Simulation summary

MgRh5Zn2B2 (P4/mbm) by a learned potential, Reuss's bound at 300 K, on a structure that the potential relaxed and DFT didn't => Reuss bulk modulus at 300 K from a machine-learning interatomic potential 174.8 GPa
PtI2 (P-1) by HSE06 => calculated E_gap 1.61 eV